1. MgCa3P (#11): r2SCAN+rVV10 shear modulus 19.6 GPa, Young's modulus 48.9 GPa, Poisson ratio 0.25, density 1.93 g/cm³, hydrostatic bulk modulus 32.1 GPa, universal anisotropy index 0.40
2. W5Ge3 (#140): r²SCAN shear modulus 96.9 GPa, Young's modulus 258 GPa, Poisson ratio 0.33, density 15.6 g/cm³, hydrostatic bulk modulus 255 GPa, universal anisotropy index 0.14